DFT results

[PBEsol+DMFT] trigonal TaPdTe₃S (P3m1, no. 156): Sommerfeld parameter γ = 11.370 mJ/(mol K²)
[r²SCAN+rVV10] amorphous Hf₂₃.₅Sc₁₁.₇Al₃.₉O₄₂N₁₈.₉ (remark: a learned potential made the glass): vibrational entropy at 300 K = 2.32 k_B per atom, zero-point vibrational energy = 70.0 meV atom⁻¹
[r2SCAN] orthorhombic NaEuGeO₄ (Pnma, no. 62): constant-volume heat capacity at 50 K = 25.2 J/(mol K), constant-volume heat capacity at 100 K = 65.8 J/(mol K), constant-volume heat capacity at 200 K = 114.1 J/(mol K), constant-volume heat capacity at 298 K = 137.9 J/(mol K), constant-volume heat capacity at 600 K = 163.1 J/(mol K), constant-volume heat capacity at 1000 K = 170.1 J/(mol K)
[r²SCAN+rVV10] monoclinic Ag₂Br₃ (C2/m, no. 12): hull distance = 3 meV atom⁻¹, atomization energy per atom = 2.52 eV per atom, DOS at E_F = 0.57 per eV per atom, bare Sommerfeld coefficient = 6.70 mJ/(mol K²), calculated density = 5.83 g/cm3
[r²SCAN+U] hexagonal Ce₃(BO₃)₂Cl₃ (P6₃/m, no. 176): constant-volume heat capacity at 50 K = 67 J/(mol K), constant-volume heat capacity at 100 K = 150 J/(mol K), constant-volume heat capacity at 200 K = 224 J/(mol K), constant-volume heat capacity at 298 K = 262 J/(mol K), constant-volume heat capacity at 600 K = 312 J/(mol K), constant-volume heat capacity at 1000 K = 333 J/(mol K)
[r²SCAN+rVV10] orthorhombic CaGeSe₂ (Pmn2₁, no. 31): constant-volume heat capacity at 50 K = 39.6 J/(mol K), constant-volume heat capacity at 100 K = 73.2 J/(mol K), constant-volume heat capacity at 200 K = 91.6 J/(mol K), constant-volume heat capacity at 298 K = 96.0 J/(mol K), constant-volume heat capacity at 600 K = 98.8 J/(mol K), constant-volume heat capacity at 1000 K = 99.6 J/(mol K)
[r2SCAN] orthorhombic ordered Mg₀.₅Zn₁.₅Cu (Cmcm, no. 63): hull distance = 111 meV atom⁻¹, atomization energy per atom = 2.37 eV per atom, DOS at E_F = 0.27 per eV per atom, bare Sommerfeld coefficient = 1.95 mJ/(mol K²), calculated density = 6.41 g/cm3
[r²SCAN+U] manganese metasilicate clinopyroxene (MnSiO3): constant-volume heat capacity at 50 K = 12.0 J/(mol K), constant-volume heat capacity at 100 K = 34.0 J/(mol K), constant-volume heat capacity at 200 K = 66.0 J/(mol K), constant-volume heat capacity at 298 K = 85.0 J/(mol K), constant-volume heat capacity at 600 K = 110.0 J/(mol K), constant-volume heat capacity at 1000 K = 119.0 J/(mol K) [lab value: MnSiO3 (P-1): heat capacity 86.4 J/(mol K) (298 K)]
[r²SCAN+rVV10] tetragonal Y₄ScTe₅ (I4/mmm, no. 139): hull distance = 46 meV atom⁻¹, atomization energy per atom = 4.90 eV per atom, DOS at E_F = 0.46 per eV per atom, bare Sommerfeld coefficient = 10.8 mJ/(mol K²), calculated density = 6.11 g/cm3, energy of formation including the spin-orbit interaction = -1.480 eV per atom
[r2SCAN] monoclinic SrLaC₄ (C2/m, no. 12): hull distance = 25 meV atom⁻¹, atomization energy per atom = 6.24 eV per atom, DOS at E_F = 0.19 per eV per atom, bare Sommerfeld coefficient = 2.64 mJ/(mol K²), calculated density = 4.25 g/cm3
[PBEsol+DMFT] Ta4WMoRu2 (Amm2): Sommerfeld parameter γ = 6.408 mJ/(mol K²)
[r²SCAN+rVV10] orthorhombic Rb₂PtAs₂ (Cmcm, no. 63): vibrational entropy at 50 K = 51.5 J/(mol K), vibrational entropy at 100 K = 111.0 J/(mol K), vibrational entropy at 200 K = 187.5 J/(mol K), vibrational entropy at 298 K = 235.0 J/(mol K), vibrational entropy at 600 K = 320.5 J/(mol K), vibrational entropy at 1000 K = 384.0 J/(mol K)